Sr2Fe2F10·H2O (space group Cmce) by r2SCAN+U => 2p orbital population per F atom (occupied states) 5.7, normalized first moment of the occupied F 2p projected density of states about the VBM -2.08 eV
ordered La3PtSe1.5S0.5 (space group C2/m) by r2SCAN+rVV10 => 4p orbital population per Se atom (occupied states) 4.5, occupied Se 4p band center relative to the Fermi level -4.04 eV, 3p orbital population per S atom (occupied states) 4.6, occupied S 3p band center relative to the Fermi level -4.46 eV
InIr4Sc5 (space group P4/mmm) by r2SCAN meta-GGA => 3d orbital population per Sc atom (occupied states) 1.9, occupied Sc 3d band center relative to the Fermi level -2.79 eV, 5d orbital population per Ir atom (occupied states) 8.1, occupied Ir 5d band center relative to the Fermi level -3.09 eV, 5s orbital population per In atom (occupied states) 1.2, occupied In 5s band center relative to the Fermi level -5.79 eV
Ga2LaPtRh (space group P4/nmm) by r2SCAN meta-GGA => 5d orbital population per La atom (occupied states) 2.0, occupied La 5d band center relative to the Fermi level -2.80 eV, 4f orbital population per La atom (occupied states) 0.2, occupied La 4f band center relative to the Fermi level -2.00 eV, 4d orbital population per Rh atom (occupied states) 8.4, occupied Rh 4d band center relative to the Fermi level -2.49 eV
FeHfSi2 (space group Pnma) by r2SCAN meta-GGA => 5d orbital population per Hf atom (occupied states) 3.3, occupied Hf 5d band center relative to the Fermi level -3.23 eV, 3d orbital population per Fe atom (occupied states) 7.1, occupied Fe 3d band center relative to the Fermi level -1.91 eV, 3p orbital population per Si atom (occupied states) 2.8, occupied Si 3p band center relative to the Fermi level -4.29 eV
Au2Bi2Ge (space group P-1) by r2SCAN meta-GGA => 5d orbital population per Au atom (occupied states) 9.6, occupied Au 5d band center relative to the Fermi level -4.86 eV, 4s orbital population per Ge atom (occupied states) 1.7, occupied Ge 4s band center relative to the Fermi level -8.22 eV, 4p orbital population per Ge atom (occupied states) 2.6, occupied Ge 4p band center relative to the Fermi level -3.70 eV
GaMgScSn (space group Pmmm) by r2SCAN meta-GGA => 3d orbital population per Sc atom (occupied states) 2.1, occupied Sc 3d band center relative to the Fermi level -1.94 eV, 4s orbital population per Ga atom (occupied states) 1.4, occupied Ga 4s band center relative to the Fermi level -6.27 eV, 4p orbital population per Ga atom (occupied states) 2.5, occupied Ga 4p band center relative to the Fermi level -3.08 eV
Ga3La (space group C2/m) by r2SCAN meta-GGA => 4p orbital population per Ga atom (occupied states) 2.0, occupied Ga 4p band center relative to the Fermi level -3.34 eV
K3NdO7Si2 (space group P6_3/mcm) by r2SCAN meta-GGA => 3p orbital population per K atom (occupied states) 6.0, normalized first moment of the occupied K 3p projected density of states about the VBM -12.20 eV, 5d orbital population per Nd atom (occupied states) 1.3, normalized first moment of the occupied Nd 5d projected density of states about the VBM -2.60 eV, 3p orbital population per Si atom (occupied states) 0.9, normalized first moment of the occupied Si 3p projected density of states about the VBM -3.56 eV
AuBa2Ni (space group Amm2) by r2SCAN meta-GGA => 5p orbital population per Ba atom (occupied states) 6.0, occupied Ba 5p band center relative to the Fermi level -14.23 eV, 3d orbital population per Ni atom (occupied states) 9.2, occupied Ni 3d band center relative to the Fermi level -1.10 eV, 5d orbital population per Au atom (occupied states) 9.8, occupied Au 5d band center relative to the Fermi level -4.82 eV
Cl4F2NpTl2 (space group C2/m) by r2SCAN+rVV10 => 6s orbital population per Tl atom (occupied states) 1.9, normalized first moment of the occupied Tl 6s projected density of states about the VBM -3.34 eV, 6p orbital population per Tl atom (occupied states) 0.5, normalized first moment of the occupied Tl 6p projected density of states about the VBM -3.14 eV, 6d orbital population per Np atom (occupied states) 1.4, normalized first moment of the occupied Np 6d projected density of states about the VBM -3.87 eV
Fe2RhSe4 (space group C2/m) by r2SCAN+rVV10 => 3d orbital population per Fe atom (occupied states) 6.5, occupied Fe 3d band center relative to the Fermi level -3.29 eV, 4d orbital population per Rh atom (occupied states) 8.0, occupied Rh 4d band center relative to the Fermi level -2.80 eV, 4p orbital population per Se atom (occupied states) 4.5, occupied Se 4p band center relative to the Fermi level -3.77 eV
Y5Ir4In (space group P4/mmm) by r2SCAN meta-GGA => 5p orbital population per In atom (occupied states) 2.3, occupied In 5p band center relative to the Fermi level -2.01 eV
Mn2GaO4 (space group P4122) by r2SCAN+U => 2p orbital population per O atom (occupied states) 5.1, normalized first moment of the occupied O 2p projected density of states about the VBM -3.74 eV
Cs2Mg5Sn3 (space group I4/mmm) by r2SCAN meta-GGA => 5p orbital population per Cs atom (occupied states) 6.0, occupied Cs 5p band center relative to the Fermi level -10.27 eV, 5s orbital population per Sn atom (occupied states) 1.7, occupied Sn 5s band center relative to the Fermi level -7.15 eV, 5p orbital population per Sn atom (occupied states) 4.3, occupied Sn 5p band center relative to the Fermi level -1.88 eV
LaScF6 (space group Fm-3m) by r2SCAN meta-GGA => 5d orbital population per La atom (occupied states) 0.8, normalized first moment of the occupied La 5d projected density of states about the VBM -1.50 eV, 4f orbital population per La atom (occupied states) 0.2, normalized first moment of the occupied La 4f projected density of states about the VBM -0.87 eV, 3d orbital population per Sc atom (occupied states) 1.0, normalized first moment of the occupied Sc 3d projected density of states about the VBM -1.59 eV
KScTe3Zn (space group Cmcm) by r2SCAN+rVV10 => 5s orbital population per Te atom (occupied states) 1.8, normalized first moment of the occupied Te 5s projected density of states about the VBM -10.89 eV, 5p orbital population per Te atom (occupied states) 4.9, normalized first moment of the occupied Te 5p projected density of states about the VBM -2.27 eV
TlPu2Cl6 (space group C2/m) by r2SCAN+U => 6s orbital population per Tl atom (occupied states) 2.0, normalized first moment of the occupied Tl 6s projected density of states about the VBM -6.16 eV, 6p orbital population per Tl atom (occupied states) 0.5, 6d orbital population per Pu atom (occupied states) 1.1, normalized first moment of the occupied Pu 6d projected density of states about the VBM -5.49 eV, 5f orbital population per Pu atom (occupied states) 5.6
GaLa2Pd4Sb3 (space group P-4m2) by r2SCAN meta-GGA => 4s orbital population per Ga atom (occupied states) 1.3, occupied Ga 4s band center relative to the Fermi level -6.34 eV, 4p orbital population per Ga atom (occupied states) 2.1, occupied Ga 4p band center relative to the Fermi level -2.93 eV, 5s orbital population per Sb atom (occupied states) 1.5, occupied Sb 5s band center relative to the Fermi level -10.09 eV
SrAu11Ga (space group C2/m) by r2SCAN meta-GGA => 5d orbital population per Au atom (occupied states) 9.8, occupied Au 5d band center relative to the Fermi level -4.44 eV, 4s orbital population per Ga atom (occupied states) 1.4, occupied Ga 4s band center relative to the Fermi level -7.17 eV, 4p orbital population per Ga atom (occupied states) 2.6, occupied Ga 4p band center relative to the Fermi level -4.22 eV
Mg3Pt2Si2 (space group Pbcm) by r2SCAN meta-GGA => 5d orbital population per Pt atom (occupied states) 9.2, occupied Pt 5d band center relative to the Fermi level -4.65 eV, 3p orbital population per Si atom (occupied states) 3.5, occupied Si 3p band center relative to the Fermi level -3.96 eV
BaF12K2Zn3 (space group R-3m) by r2SCAN meta-GGA => 2p orbital population per F atom (occupied states) 5.7, occupied F 2p band center relative to the Fermi level -2.15 eV
Cr4O13Si4 (space group P-1) by r2SCAN+U => 3d orbital population per Cr atom (occupied states) 4.2, normalized first moment of the occupied Cr 3d projected density of states about the VBM -2.61 eV, 3p orbital population per Si atom (occupied states) 0.9, normalized first moment of the occupied Si 3p projected density of states about the VBM -6.79 eV, 2p orbital population per O atom (occupied states) 5.1, normalized first moment of the occupied O 2p projected density of states about the VBM -5.16 eV
Ba6Fe8S15 (space group I4/m) by r2SCAN meta-GGA => 5p orbital population per Ba atom (occupied states) 6.0, normalized first moment of the occupied Ba 5p projected density of states about the VBM -13.33 eV, 3d orbital population per Fe atom (occupied states) 6.3, normalized first moment of the occupied Fe 3d projected density of states about the VBM -3.80 eV, 3p orbital population per S atom (occupied states) 5.1, normalized first moment of the occupied S 3p projected density of states about the VBM -3.34 eV